Sn3SSe5 (space group P3m1, no. 156)
functional: r²SCAN+D3(BJ)
lowest Γ-point phonon frequency excluding acoustic modes (imaginary reported as negative): 19.03 cm⁻¹

YZr2N3 (space group P-3m1), spin-orbit: if heavy
functional: r²SCAN with the coupling to phonons
electronic heat capacity coefficient calculated with r2SCAN, after any correction for spin-orbit interaction: 6.11 mJ/(mol K²)

Mn2Fe7 (space group P-3m1, no. 164)
functional: r²SCAN
bulk resistivity times mean free path along the axis where the product is largest: 10.8 ×10⁻¹⁶ Ω m²
spin polarization of the current: 74 %

C15H10AgN5O4 (space group P21, no. 4)
functional: r²SCAN+rVV10
N 2p PDOS per atom integrated over occupied states: 3.2
centre of gravity of the occupied N 2p states with respect to the top of the valence band: -5.76 eV
H 1s PDOS per atom integrated over occupied states: 0.6
centre of gravity of the occupied H 1s states with respect to the top of the valence band: -6.52 eV

ZnIn2SnP4 (space group I-42m), Li on Zn's site
functional: a hydrogen-like model (on r²SCAN's band mass)
remark: a hydrogen-like estimate
EA − EV: 0.03 eV
depth of the deepest CTL from the closest band edge: 0.03 eV

Li2La3Pb4 (space group C2/m)
functional: r²SCAN
real relative permittivity (n² − k²) at 633 nm: 5.5
ε″(633 nm): 19

Ba3CrN4 (space group Pbca, no. 61)
functional: r²SCAN
conduction-band effective mass: 1.10 m_e

Ga2AsP(112) [zincblende (110)] on a MgGeN2(010) substrate
functional: r²SCAN+rVV10
interface separation energy: 1.35 J/m^2
minimum atom–atom distance between film and substrate: 1.73 Å
interfacial dipole: 0.638 eV

ZnAt2 (space group C2/c, no. 15)
functional: DD-RSH-CAM
calculated VBM–CBM gap: 3.86 eV

Ag4Hg3Sn2Se9 (space group P1), (1-10) surface
functional: r²SCAN
surface formation energy: 0.19 J/m^2

scheelite-type scandium vanadate (space group I41/a, no. 88), N replacing O
functional: r²SCAN with HSE06 band edges
remark: further charges may be stable
zero-phonon energy for electron capture at a centre of charge 0: 2.14 eV
Franck-Condon shift dFC for capture of an electron by a center of charge 0: 0.91 eV
mean energy of the phonons coupled to electron capture by a center of charge 0: 72 meV
lower limit of the Huang-Rhys parameter for electron capture at q = 0: 12.5
classical barrier for nonradiative electron capture in the 0 charge state: 0.42 eV
emission peak energy for radiative electron capture in charge state 0: 1.23 eV

potassium nitrite (space group P21/c, no. 14)
functional: r²SCAN shifted to the HSE06 gap
direct absorption onset at α = 1 μm⁻¹: 4.59 eV
calculated absorption onset relative to the band gap: 0.10 eV
direct absorption onset at α = 10 μm⁻¹: 6.67 eV
589 nm absorption coefficient due to k-conserving transitions: 0.00 per μm
η_max of an ideal 0.5 μm thick solar cell (direct transitions only): 0.0 %

C6H4CdN4S2 (space group P21/m), holes
functional: r²SCAN with spin–orbit coupling
Seebeck coefficient at 300 K and a carrier concentration of 1e+18 cm⁻³: 659 μV/K
Seebeck coefficient at 300 K and a carrier concentration of 1e+19 cm⁻³: 461 μV/K
Seebeck coefficient at 300 K and a carrier concentration of 1e+20 cm⁻³: 269 μV/K
Seebeck coefficient at 300 K and a carrier concentration of 1e+21 cm⁻³: 106 μV/K

TaNb2W3 (space group P4/mmm, no. 123)
functional: r²SCAN
remark: without LO-TO splitting
highest-frequency Γ mode without LO–TO splitting: 249 cm⁻¹

Nb(110) on a Sc2O3(110) substrate
functional: r²SCAN+rVV10
remark: this method failed a lab check: work of separation
interface separation energy: 1.78 J/m^2

Ho5NiPb3 (space group P63/mcm, no. 193)
functional: r²SCAN
real relative permittivity (n² − k²) at 633 nm: 2.4
ε″(633 nm): 17

YRuGa2 (space group P21/m, no. 11)
functional: r²SCAN
lightness (L*): 77
a* (CIELAB colour): 1
CIELAB yellow-blue coordinate b*: 4
chroma C*: 4

MgHfZn2 (space group Cmcm, no. 63)
functional: r²SCAN
ΔHf: -0.14 eV per atom

CaV4O9 (space group P4/n, no. 85), at 600 K
functional: r²SCAN+U
κ-weighted median phonon group velocity for transport along the most conductive direction: 2.6 km/s
median heat-carrier lifetime in the most thermally conductive direction: 4.8 ps

AlB2-type YB2 (space group P6/mmm)
functional: anisotropic Eliashberg theory in r²SCAN
Tc (anisotropic Eliashberg, r2SCAN, any SOC correction included): 1.1 K

Cs3Bi(AsO4)2 (space group P-3m1, no. 164)
functional: r²SCAN shifted to the HSE06 gap
direct absorption onset at α = 1 μm⁻¹: 5.08 eV
calculated absorption onset relative to the band gap: 1.02 eV
direct absorption onset at α = 10 μm⁻¹: 5.36 eV
589 nm absorption coefficient due to k-conserving transitions: 0.00 per μm
η_max of an ideal 0.5 μm thick solar cell (direct transitions only): 0.0 %

C8H16CuN2O5 (space group Pmmn, no. 59)
functional: r²SCAN+rVV10
C 2p PDOS per atom integrated over occupied states: 2.7
centre of gravity of the occupied C 2p states with respect to the top of the valence band: -5.88 eV
O 2p PDOS per atom integrated over occupied states: 4.8
centre of gravity of the occupied O 2p states with respect to the top of the valence band: -4.03 eV

BSi2P (space group I-42d), -1.2% uniaxial strain along [100]
functional: PET-MAD-S 1.6+D3(BJ) (machine-learned potential)
average volume per atom: 14.9 Å^3/atom

Sc4ZnGa3 (space group R-3m, no. 166)
functional: r²SCAN
Im ε_inter at ħω = 3 eV: 16
Im ε_inter at ħω = 5 eV: 8.0